{"formula": "SrUP2S8", "sg": "P42/mbc", "xc": "r2SCAN+rVV10", "electron effective mass m* [m_e]": 25.00}
{"formula": "Ta4Nb3Mo4", "sg": "C2/m", "xc": "DFT (r2SCAN)", "bare Drude plasma energy [eV]": 5.95, "minimum Drude plasma frequency over polarization directions [eV]": 5.62, "energy of the lowest plasmon mode [eV]": 10.63, "−ε′/ε″ (633 nm)": 0.16, "solar absorptance of an opaque sample [%]": 33, "T_vis of a 10 nm film [%]": 18}
{"formula": "Ca6GaN5", "sg": "P63/mcm", "xc": "DFT (r2SCAN)", "formation energy [eV per atom]": -0.97}
{"formula": "SrV3NSe4", "sg": "P2/m", "xc": "DFT (r2SCAN)", "formation energy [eV per atom]": -1.26}
{"formula": "C17H16O2S", "sg": "P-1", "xc": "r2SCAN+rVV10", "occupation n_3p per S atom": 1.7, "normalized first moment of the occupied S 3p projected density of states about the VBM [eV]": -7.30}
{"formula": "L12 FeNi3", "case": "600 K", "xc": "DFT (r2SCAN)", "median mean free path Λ of thermal energy carriers [nm]": 8.4, "median vg of heat-carrying phonons [km s⁻¹]": 2.6, "median τ of heat-carrying phonons [ps]": 3.2}
{"formula": "amorphous Hf0.82Zr0.1La0.08O1.96", "xc": "r2SCAN+rVV10", "remark": "a learned potential made the glass", "ρ [g cm⁻³]": 8.91}
{"formula": "CaSc2Pd4Ge4", "sg": "Immm", "xc": "DFT (r2SCAN)", "ε2^inter(0.5 eV)": 30, "ε2^inter(0.75 eV)": 21, "ε2^inter(1 eV)": 15, "ε2^inter(1.25 eV)": 20, "ε2^inter(1.5 eV)": 22, "ε2^inter(2 eV)": 18}
{"formula": "Rb3GeSe3", "sg": "C2/m", "xc": "r2SCAN+rVV10", "average volume of rubidium atoms by Bader partitioning [Å^3]": 29.7, "average volume of germanium atoms by Bader partitioning [Å^3]": 17.2, "average volume of selenium atoms by Bader partitioning [Å^3]": 43.3}
{"formula": "BaInGaF6", "sg": "P3m1", "xc": "hybrid DFT (HSE06)", "calculated VBM–CBM gap [eV]": 4.81}
{"formula": "PdPt2Bi2", "sg": "R-3m", "xc": "DFT (r2SCAN)", "⟨q_Bader⟩(Pd) [e]": -0.30, "⟨q_Bader⟩(Pt) [e]": -0.54, "⟨q_Bader⟩(Bi) [e]": 0.69}
{"formula": "TaMoS3Se", "sg": "P1", "xc": "hybrid DFT (HSE06)", "density of states within about 0.4 eV of the Fermi energy [states/eV per atom]": 0.335}
{"formula": "double perovskite Cs2NaTbCl6", "xc": "r2SCAN+rVV10 and r2SCAN", "strongest IR peak position [cm^-1]": 262, "intensity of the strongest infrared line [km/mol]": 808, "IR intensity summed over all modes [km/mol]": 1325, "max. polar LO freq. [cm^-1]": 297}
{"formula": "Zr4ZnAlN2", "sg": "P-6m2", "xc": "DFT (r2SCAN)", "formation energy [eV per atom]": -1.14}
{"formula": "NbO2Cl", "sg": "Pnma", "xc": "r2SCAN+rVV10", "magnitude of e²qQ/h at the Cl site [MHz]": 23.5, "highest ν_NQR(Cl) [MHz]": 12.2}
{"formula": "Cs4CrCl6", "sg": "P4/mnc", "xc": "r2SCAN+U+rVV10", "E_above_hull [meV atom⁻¹]": 61, "mass density [g cm⁻³]": 3.43}